Calculated properties

r2SCAN gives Sr3Ni4Ir2As6 (#71) a bare conduction-electron plasma energy Ep of 3.47 eV, a lowest principal unscreened plasma frequency of 2.77 eV, a position of the lowest plasmon resonance of 15.46 eV, a plasmonic FOM (−Re ε/Im ε) at 633 nm of 0.06, a solar absorptivity of the opaque material of 48 % and a visible light transmittance of a 10 nm film of 39 %.
r2SCAN gives HfNiAu (#63) a bare conduction-electron plasma energy Ep of 4.32 eV, a lowest principal unscreened plasma frequency of 3.77 eV, a position of the lowest plasmon resonance of 12.43 eV, a solar absorptivity of the opaque material of 53 %, a visible light transmittance of a 10 nm film of 26 % and a spectral extent of optical hyperbolicity of 0.00 eV.
r2SCAN+rVV10 gives Ca2GaBiP (P21/m) a bare conduction-electron plasma energy Ep of 2.18 eV, a lowest principal unscreened plasma frequency of 1.50 eV, a position of the lowest plasmon resonance of 13.22 eV, a solar absorptivity of the opaque material of 64 %, a visible light transmittance of a 10 nm film of 40 % and a spectral extent of optical hyperbolicity of 0.00 eV.
r2SCAN predicts that La2Ir2Pt2P3 (#119) has a bare conduction-electron plasma energy Ep of 2.65 eV, a lowest principal unscreened plasma frequency of 1.96 eV, a position of the lowest plasmon resonance of 16.31 eV, a solar absorptivity of the opaque material of 54 %, a visible light transmittance of a 10 nm film of 33 % and a spectral extent of optical hyperbolicity of 0.00 eV.
r2SCAN gives Pd8InP2 (C2/m) a bare conduction-electron plasma energy Ep of 3.92 eV, a lowest principal unscreened plasma frequency of 3.55 eV, a position of the lowest plasmon resonance of 16.11 eV, a plasmonic FOM (−Re ε/Im ε) at 633 nm of 0.24, a solar absorptivity of the opaque material of 39 % and a visible light transmittance of a 10 nm film of 28 %.
r2SCAN predicts that Ca3ScSe4 (P4/mmm) has a bare conduction-electron plasma energy Ep of 2.50 eV, a lowest principal unscreened plasma frequency of 1.42 eV, a position of the lowest plasmon resonance of 1.20 eV, an interband threshold energy Eib of 0.86 eV, an extent of the optically clear region above the plasmon energy of 2.04 eV and a solar absorptivity of the opaque material of 76 %.
r2SCAN predicts that HfRh6Ga5 (#65) has a bare conduction-electron plasma energy Ep of 3.91 eV, a lowest principal unscreened plasma frequency of 2.92 eV, a position of the lowest plasmon resonance of 18.91 eV, a solar absorptivity of the opaque material of 49 %, a visible light transmittance of a 10 nm film of 27 % and a spectral extent of optical hyperbolicity of 0.00 eV.
r2SCAN predicts that Ru4AlSi3 (#139) has a bare conduction-electron plasma energy Ep of 6.19 eV, a lowest principal unscreened plasma frequency of 6.05 eV, a position of the lowest plasmon resonance of 1.52 eV, an extent of the optically clear region above the plasmon energy of 0.00 eV, a solar absorptivity of the opaque material of 48 % and a visible light transmittance of a 10 nm film of 39 %.
r2SCAN predicts that Ta2MoCo (#225) has a bare conduction-electron plasma energy Ep of 4.89 eV, a position of the lowest plasmon resonance of 15.62 eV, a solar absorptivity of the opaque material of 42 %, a visible light transmittance of a 10 nm film of 13 % and an average imaginary part of the interband relative permittivity (800–2500 nm) of 23.
r2SCAN predicts that Nb2V2W3 (C2/m) has a bare conduction-electron plasma energy Ep of 5.89 eV, a lowest principal unscreened plasma frequency of 5.03 eV, a position of the lowest plasmon resonance of 15.01 eV, a plasmonic FOM (−Re ε/Im ε) at 633 nm of 0.11, a solar absorptivity of the opaque material of 34 % and a visible light transmittance of a 10 nm film of 18 %.
r2SCAN predicts that HfPd5Ag2 (#139) has a bare conduction-electron plasma energy Ep of 3.31 eV, a lowest principal unscreened plasma frequency of 3.11 eV, a position of the lowest plasmon resonance of 8.85 eV, a solar absorptivity of the opaque material of 40 %, a visible light transmittance of a 10 nm film of 15 % and a spectral extent of optical hyperbolicity of 0.00 eV.
r2SCAN predicts that AcFeCoB2 (#119) has a bare conduction-electron plasma energy Ep of 2.49 eV, a position of the lowest plasmon resonance of 13.30 eV, a solar absorptivity of the opaque material of 52 %, a visible light transmittance of a 10 nm film of 33 %, a spectral extent of optical hyperbolicity of 0.00 eV and an average imaginary part of the interband relative permittivity (800–2500 nm) of 25.
r2SCAN predicts that TiNiRhCu (#47) has a bare conduction-electron plasma energy Ep of 2.70 eV, a lowest principal unscreened plasma frequency of 2.42 eV, a solar absorptivity of the opaque material of 37 %, a visible light transmittance of a 10 nm film of 7 %, a spectral extent of optical hyperbolicity of 0.00 eV and an average imaginary part of the interband relative permittivity (800–2500 nm) of 27.
r2SCAN gives Co8Au (#139) a bare conduction-electron plasma energy Ep of 6.43 eV, a lowest principal unscreened plasma frequency of 6.26 eV, a plasmonic FOM (−Re ε/Im ε) at 633 nm of 0.57, a solar absorptivity of the opaque material of 28 %, a visible light transmittance of a 10 nm film of 21 % and a spectral extent of optical hyperbolicity of 0.00 eV.
r2SCAN gives CrMn (Pm-3m) a bare conduction-electron plasma energy Ep of 5.18 eV, a position of the lowest plasmon resonance of 15.15 eV, a solar absorptivity of the opaque material of 52 %, a visible light transmittance of a 10 nm film of 38 % and an average imaginary part of the interband relative permittivity (800–2500 nm) of 7.7.
r2SCAN predicts that Ti2NbIr5 (#55) has a bare conduction-electron plasma energy Ep of 3.64 eV, a lowest principal unscreened plasma frequency of 3.18 eV, a position of the lowest plasmon resonance of 13.13 eV, a solar absorptivity of the opaque material of 39 %, a visible light transmittance of a 10 nm film of 13 % and a spectral extent of optical hyperbolicity of 0.00 eV.
r2SCAN gives Ru3Ir5 (#65) a bare conduction-electron plasma energy Ep of 9.48 eV, a lowest principal unscreened plasma frequency of 9.36 eV, a plasmonic FOM (−Re ε/Im ε) at 633 nm of 0.56, a solar absorptivity of the opaque material of 21 %, a visible light transmittance of a 10 nm film of 8 % and a spectral extent of optical hyperbolicity of 0.00 eV.
r2SCAN predicts that Nb13W3 (#38) has a bare conduction-electron plasma energy Ep of 7.49 eV, a lowest principal unscreened plasma frequency of 7.41 eV, a position of the lowest plasmon resonance of 10.47 eV, a plasmonic FOM (−Re ε/Im ε) at 633 nm of 0.11, a solar absorptivity of the opaque material of 32 % and a visible light transmittance of a 10 nm film of 20 %.
r2SCAN+rVV10 gives Ba3AuO (#12) a bare conduction-electron plasma energy Ep of 1.95 eV, a lowest principal unscreened plasma frequency of 1.59 eV, a plasmonic FOM (−Re ε/Im ε) at 633 nm of 0.25, a solar absorptivity of the opaque material of 56 %, a visible light transmittance of a 10 nm film of 57 % and a spectral extent of optical hyperbolicity of 0.00 eV.
r2SCAN gives Li2As (#190) a bare conduction-electron plasma energy Ep of 3.08 eV, a lowest principal unscreened plasma frequency of 0.43 eV, a position of the lowest plasmon resonance of 15.01 eV, an interband threshold energy Eib of 0.73 eV and a solar absorptivity of the opaque material of 68 %.
r2SCAN gives TaNb6Mo2 (#12) a bare conduction-electron plasma energy Ep of 6.30 eV, a lowest principal unscreened plasma frequency of 5.65 eV, a position of the lowest plasmon resonance of 10.71 eV, a plasmonic FOM (−Re ε/Im ε) at 633 nm of 0.12, a solar absorptivity of the opaque material of 32 % and a visible light transmittance of a 10 nm film of 18 %.
r2SCAN gives Bi5Rh2O12 (#12) a bare conduction-electron plasma energy Ep of 1.39 eV, a lowest principal unscreened plasma frequency of 0.78 eV, a position of the lowest plasmon resonance of 1.60 eV, an extent of the optically clear region above the plasmon energy of 0.00 eV, a solar absorptivity of the opaque material of 72 % and a visible light transmittance of a 10 nm film of 78 %.
r2SCAN predicts that Pa2AsN2 (P-3m1) has a bare conduction-electron plasma energy Ep of 1.05 eV, a lowest principal unscreened plasma frequency of 0.81 eV, a position of the lowest plasmon resonance of 14.72 eV, a solar absorptivity of the opaque material of 62 %, a visible light transmittance of a 10 nm film of 26 % and a spectral extent of optical hyperbolicity of 0.00 eV.
r2SCAN+rVV10 gives AcThTe6 (#38) a bare conduction-electron plasma energy Ep of 5.52 eV, a lowest principal unscreened plasma frequency of 0.23 eV, a position of the lowest plasmon resonance of 15.60 eV, a solar absorptivity of the opaque material of 46 % and a spectral extent of optical hyperbolicity of 1.65 eV.